First-principles data

KGe3As3 in Pnma
functional: r²SCANh
calculated lowest direct bandgap: 1.78 eV
mass density: 4.25 g cm⁻³
decomposition energy (negative if stable): 21 meV/atom

Al3InB2P6 in P3m1
functional: PET-OMat-S (machine-learned potential)
polycrystalline shear modulus in the Voigt-Reuss-Hill approximation: 46.48 GPa
Young's modulus E in the Hill approximation: 118.7 GPa
C11: 137.6 GPa
C12: 52.55 GPa
C13: 52.25 GPa
C33: 223.6 GPa

orthorhombic nickel monosilicide, O interstitial migration
functional: DFT (r2SCAN)
migration energy along [0 1 0]: 0.50 eV
activation barrier for 3D migration (upper bound): 0.94 eV

Pd3SbO8 in R-3m
functional: DFT (r2SCAN)
abs. cross section per particle volume (small sphere in water, 400–700 nm): 6.7 μm²/μm³
abs. cross section per particle volume (small sphere in water, 700–1350 nm): 4.1 μm²/μm³

SnGeSi4 in I-4m2
functional: PBE0
calculated bandgap energy: 1.54 eV

NpSrF6 in Fm-3m
functional: r²SCAN+U
occupation n_6d per Np atom: 1.1
mean energy of the filled neptunium 6d states measured from the valence band edge: -4.18 eV
occupation n_5f per Np atom: 3.6
mean energy of the filled neptunium 5f states measured from the valence band edge: -0.77 eV
occupation n_2p per F atom: 5.5
mean energy of the filled fluorine 2p states measured from the valence band edge: -3.52 eV

zirconium triselenide in P21/m, at 300 K
functional: r²SCAN+rVV10
median velocity of phonons carrying heat along the worst-conducting direction: 1.5 km/s
median τ of heat-carrying phonons along the direction of lowest κ: 60 ps

Al2Ga2Fe2Ba3O12 in P21
functional: r²SCAN+U
net magnetization: 0.00 μ_B/atom

KEuIrH6 in F-43m
functional: DFT (r2SCAN)
remark: without LO-TO splitting
ω_max(Γ): 2020 cm^-1

orthorhombic perovskite gadolinium orthogallate
functional: DFT (r2SCAN)
remark: without LO-TO splitting
ω_max(Γ): 678 cm^-1

Ca3CrN3 in Cmcm
functional: DFT (r2SCAN)
net magnetization: 0.00 μ_B/atom

Ga3Rh2Y in Cmcm
functional: DFT (r2SCAN)
yttrium 4d density of states at the Fermi energy per eV per yttrium atom: 0.49
rhodium 4d density of states at the Fermi energy per eV per rhodium atom: 0.39
gallium 4s density of states at the Fermi energy per eV per gallium atom: 0.032
gallium 4p density of states at the Fermi energy per eV per gallium atom: 0.23

B20 PtAl in P213, +0.8% biaxial strain in the (111) plane
functional: hybrid DFT (HSE06)
remark: without LO-TO splitting
ω_max(Γ): 345 cm^-1

V9Co3Ni4B18N18Cl32 in P3m1
functional: DFT (r2SCAN)
remark: the magnetic order is undecided
site magnetic moment (max.): 2.63 μ_B
μ0M: 0.08 T
lowest energy among non-FM spin configurations, referenced to FM: -27 meV per magnetic atom

Mn3TlS6 in P-3m1
functional: r²SCAN+rVV10
shortest Mn–S bond length: 2.35 Å
shortest Tl–S bond length: 3.32 Å

cubic PrN(100) on a pyrochlore La2Zr2O7(110) substrate
functional: r²SCAN+rVV10
work of interfacial separation: 1.28 J/m^2
minimum interfacial distance: 2.14 Å
interfacial dipole: -0.267 eV

Cs2SeBr2Cl4 in I4/mmm
functional: r²SCAN+rVV10
electron effective mass mn* (density of states): 1.4 m_e
electron effective density of states (Nc) at 300 K: 4.1e+19 cm^-3
splitting between the lowest and second-lowest conduction bands: 0.94 eV
effective mass of a hole (m*h): 1.7 m_e
hole density-of-states effective mass: 2.1 m_e
effective density of states at the valence band edge at 300 K: 7.8e+19 cm^-3

AlTmCO in P63mc
functional: DFT (r2SCAN)
electron effective mass in the ab plane: 0.35 m_e
effective electron mass in the c direction: 1.5 m_e

V4CuZn in P4/mmm
functional: rSCAN
D(E) averaged from about 0.2 eV below to about 0.2 eV above EF: 0.735 states/eV per atom

rock-salt MgO(100) on an orthorhombic PbZrO3(001) substrate
functional: r²SCAN+rVV10
work of interfacial separation: 1.97 J/m^2
minimum interfacial distance: 2.09 Å
interfacial dipole: -0.000901 eV

BiSnIn3 in C2/m
functional: r²SCAN+rVV10
calculated bandgap energy: 0.00 eV

Sc2SbP in R-3m
functional: DFT (r2SCAN)
maximum ρλ over the transport axes: 44.1 ×10⁻¹⁶ Ω m²

Rb4CdBr6 in R-3c, (11-20) surface, ending in 2 Rb over 2 Br, from the bulk band edges
functional: hybrid DFT (HSE06)
CBM depth below vacuum: 1.81 eV

beta-MoB in Cmcm
functional: DFT (r2SCAN)
Re(ε) at 633 nm: -8.5
imaginary relative permittivity (2nk) at 633 nm: 19